DFT results

crystal	symmetry	theory	remark	result	expt.
Br6CsCuIr	#5	r2SCAN+rVV10	-	energy above hull 75 meV/atom; cohesive energy 3.09 eV/atom; density 4.80 g/cm³; formation energy with spin-orbit coupling -0.717 eV/atom	-
AgCl4LiSr	#74	r2SCAN+rVV10	-	energy above hull 86 meV/atom; cohesive energy 3.68 eV/atom; density 3.28 g/cm³	-
I2O6Ra	#15	r2SCAN meta-GGA	-	energy above hull 0.0 meV/atom; cohesive energy 3.45 eV/atom; density 5.46 g/cm³; formation energy with spin-orbit coupling -1.096 eV/atom	I2O6Ra (phase not stated): formation enthalpy = -1026.8 kJ/mol (298 K)
NpO6Sr2Zn	#12	r2SCAN meta-GGA	-	energy above hull 26 meV/atom; cohesive energy 5.58 eV/atom; density 6.98 g/cm³; formation energy with spin-orbit coupling -2.959 eV/atom	-
F6KMoPb	#163	r2SCAN+U	-	energy above hull 41 meV/atom; density 4.65 g/cm³; formation energy with spin-orbit coupling -2.721 eV/atom	-
Rb2PaTaO6	P4mm	r2SCAN meta-GGA	-	energy above hull 12 meV/atom; cohesive energy 6.38 eV/atom; density 7.40 g/cm³; formation energy with spin-orbit coupling -3.101 eV/atom	-
Ba2BiO11PV2	#14	r2SCAN meta-GGA	-	energy above hull 7 meV/atom; cohesive energy 5.67 eV/atom; density 5.22 g/cm³; formation energy with spin-orbit coupling -2.679 eV/atom	-
AuCr3O8	#12	r2SCAN+U	-	energy above hull 60 meV/atom; density 4.35 g/cm³; formation energy with spin-orbit coupling -1.545 eV/atom	-
GaNp3O12Tl2	#2	r2SCAN+U	-	energy above hull 95 meV/atom; density 7.30 g/cm³	-
AsO4Zr	#8	r2SCAN meta-GGA	-	energy above hull 45 meV/atom; cohesive energy 5.81 eV/atom; density 4.28 g/cm³	-
BaCl5Pu	#15	r2SCAN+U	-	energy above hull 86 meV/atom; density 3.49 g/cm³	-
KGaSi3O8	P-1	r2SCAN meta-GGA	-	energy above hull 0.0 meV/atom; cohesive energy 5.90 eV/atom; density 2.87 g/cm³	-
TlSrLaCl6	P-31c	r2SCAN+rVV10	-	energy above hull 111 meV/atom; cohesive energy 4.25 eV/atom; density 3.49 g/cm³; formation energy with spin-orbit coupling -2.403 eV/atom	-
Ba2PbB6O12	R-3c	r2SCAN meta-GGA	-	energy above hull 9 meV/atom; cohesive energy 6.40 eV/atom; density 4.36 g/cm³; formation energy with spin-orbit coupling -2.668 eV/atom	-
Na2Hf(OH)6	R-3	r2SCAN+rVV10	-	energy above hull 11 meV/atom; cohesive energy 4.47 eV/atom; density 3.84 g/cm³; formation energy with spin-orbit coupling -1.800 eV/atom	-
MgSb2S4	C2/m	r2SCAN+rVV10	-	energy above hull 9 meV/atom; cohesive energy 3.52 eV/atom; density 3.64 g/cm³; formation energy with spin-orbit coupling -0.698 eV/atom	-
C14H12BrNO	P21	r2SCAN+rVV10	-	energy above hull 219 meV/atom; cohesive energy 5.09 eV/atom; density 1.71 g/cm³	-
Na2ErPuO6	R-3	r2SCAN meta-GGA	4f levels left out	energy above hull 32 meV/atom; density 6.78 g/cm³; net moment without 4f moments 0.00 μB per formula unit	-
V2BrCl3	C2/m	r2SCAN+U+rVV10	-	energy above hull 7 meV/atom; density 3.49 g/cm³	-
C16H8I2N2O2	P21/c	r2SCAN+rVV10	-	energy above hull 294 meV/atom; cohesive energy 5.39 eV/atom; density 2.43 g/cm³; formation energy with spin-orbit coupling -0.043 eV/atom	-
CuNi(SO4)2	P21/c	r2SCAN+U	-	energy above hull 0.0 meV/atom; density 3.86 g/cm³	-
Sr4CaH10	R-3m	r2SCAN meta-GGA	-	energy above hull 36 meV/atom; cohesive energy 2.80 eV/atom; density 2.77 g/cm³	-
BCdF5	#15	r2SCAN meta-GGA	-	energy above hull 47 meV/atom; cohesive energy 4.47 eV/atom; density 3.63 g/cm³	-
SrAlF5	I4/m	r2SCAN meta-GGA	-	energy above hull 11 meV/atom; cohesive energy 5.44 eV/atom; density 3.90 g/cm³	-